Simulation summary

beta-PtO2 (space group Pnnm) | r²SCAN | vibrational entropy at 50 K: 2.1 J/(mol K) | vibrational entropy at 100 K: 10.2 J/(mol K) | vibrational entropy at 200 K: 29.7 J/(mol K) | vibrational entropy at 298 K: 48.0 J/(mol K) | vibrational entropy at 600 K: 90.6 J/(mol K) | vibrational entropy at 1000 K: 126.3 J/(mol K)
RbCaSb (space group P4/nmm, No. 129) | r2SCAN+rVV10 | vibrational entropy at 50 K: 29.1 J/(mol K) | vibrational entropy at 100 K: 64.5 J/(mol K) | vibrational entropy at 200 K: 110.7 J/(mol K) | vibrational entropy at 298 K: 139.2 J/(mol K) | vibrational entropy at 600 K: 190.8 J/(mol K) | vibrational entropy at 1000 K: 228.9 J/(mol K)
SrAl2H2 (space group P-3m1) | r²SCAN | vibrational entropy at 50 K: 9.5 J/(mol K) | vibrational entropy at 100 K: 31.0 J/(mol K) | vibrational entropy at 200 K: 70.0 J/(mol K) | vibrational entropy at 298 K: 100.5 J/(mol K) | vibrational entropy at 600 K: 167.5 J/(mol K) | vibrational entropy at 1000 K: 224.5 J/(mol K)
CuAu-ordered Ga2AsP (space group P-4m2) | r²SCAN | vibrational entropy at 50 K: 10.8 J/(mol K) | vibrational entropy at 100 K: 35.2 J/(mol K) | vibrational entropy at 200 K: 81.2 J/(mol K) | vibrational entropy at 298 K: 115.2 J/(mol K) | vibrational entropy at 600 K: 181.2 J/(mol K) | vibrational entropy at 1000 K: 231.2 J/(mol K)